Compound; Space group; Functional; Result
hexagonal NbCuS2; P6_3mc, hexagonal; r²SCAN; "volume of the conventional unit cell (Z = 2) 131.8 Å³; volume per atom 16.47 Å³"
trigonal Cu2YNaP2; P-3m1, trigonal; r²SCAN; "unit-cell volume (Z = 1) 107.5 Å³; volume per atom 17.92 Å³"
triclinic NiMn2O2F5; P-1, triclinic; PBE+U; "unit cell volume 262.8 Å³; number of formula units Z 2"
wallisite CuPbTlAs2S5; -; r2SCAN+rVV10; conventional cell volume (Z = 2) 459.0 Å³
LiCuMgS2; Pccm; r²SCAN; "cell volume V 192.4 Å³; number of atoms in the cell 10"
trigonal InLiSe2; P-3m1, trigonal; r²SCAN; "unit cell volume 87.00 Å³; number of formula units Z 1"
rhombohedral Nb5Mn2; R-3m, rhombohedral; r2SCAN+rVV10; "cell volume V (hexagonal axes) 328.8 Å³; number of formula units Z 3"
trigonal InCu2AlO4; P-3m1, trigonal; GGA-PBE; conventional cell volume (8 atoms) 97.53 Å³
BeO; P42/mnm; PET-OMat-S+D3(BJ) (machine-learned potential); "volume of the unit cell (8 atoms) 57.30 Å³; volume per atom 7.162 Å³"
monoclinic HgTl2Sb2Te5; Cm, monoclinic; r2SCAN+rVV10; "volume of the unit cell 674.4 Å³; number of atoms in the cell 20"
tetragonal NiCo4RuTi4; P4/mmm, tetragonal; PET-OMat-S (machine-learned potential); volume of the unit cell (Z = 1) 129.7 Å³
Fe2PdAg; P4/nmm; r²SCAN; "unit cell volume (16 atoms) 224.8 Å³; volume per atom 14.05 Å³"
Ni2GeO4; Fd-3m; HSE; "conventional cell volume 557.2 Å³; number of atoms in the cell 56; volume per atom 9.950 Å³"
GaBiS2; R-3m; GAM; volume of the conventional unit cell (hexagonal axes, 12 atoms) 324.2 Å³
triclinic Fe16Ni5Zn3O32; P1, triclinic; r2SCAN+U; cell volume (56 atoms) 591.9 Å³
rhombohedral ZnTe; R3m, rhombohedral; r²SCAN; unit cell volume (hexagonal axes, 36 atoms) 1029 Å³
trigonal Nb2CH; P3m1, trigonal; r²SCAN; "unit cell volume 44.60 Å³; number of formula units Z 1; volume per atom 11.15 Å³"
cubic TiS2; Pa-3, cubic; rev-vdW-DF2; volume of the conventional unit cell (12 atoms) 213.6 Å³
rhombohedral YLi2RbCl6; R-3, rhombohedral; HSE; "volume of the unit cell (hexagonal axes) 889.6 Å³; number of atoms in the cell 30"
CaZrCoSi; P4/nmm; GGA-PBE; "cell volume V 343.4 Å³; number of atoms in the cell 16"
Ir2SnPb; Amm2; GGA-PBEsol; "volume of the conventional unit cell 158.9 Å³; number of formula units Z 2"
D03-ordered AlFe3; -; HSE12s; "unit cell volume 210.8 Å³; number of formula units Z 4"
cubic Ni3SnS4; P-43m, cubic; r²SCAN; cell volume (Z = 1) 138.6 Å³
TaAsO5; P4/nmm; SevenNet-0 (machine-learned potential); "cell volume 186.3 Å³; number of formula units Z 2; volume per atom 13.31 Å³"
Ni4GeSi3; R3; r²SCAN; "unit cell volume (hexagonal axes) 276.8 Å³; number of formula units Z 3"
monoclinic ordered PbS0.2Se0.8; C2/m, monoclinic; PET-MAD-S 1.6 (machine-learned potential); "unit cell volume 579.8 Å³; number of atoms in the cell 20"
orthorhombic Zn3STe2; F222, orthorhombic; GGA-PBE; "unit cell volume 628.3 Å³; number of atoms in the cell 24"
Rb4SnS4; P-43m; GGA-PBE; "unit cell volume 318.6 Å³; number of atoms in the cell 9"
rhombohedral LuNaS2; R-3m, rhombohedral; PET-OMat-S (machine-learned potential); "unit cell volume (hexagonal axes) 263.4 Å³; number of formula units Z 3"
BaSrTc2O6; P63/mmc; HSE; volume of the unit cell (20 atoms) 267.4 Å³
Fe3Co4; C2/m; r²SCAN; "unit cell volume 158.5 Å³; number of atoms in the cell 14"
cubic ordered In0.75Ga1.25O3; Ia-3d, cubic; r²SCAN; "unit cell volume 1776 Å³; number of atoms in the cell 160"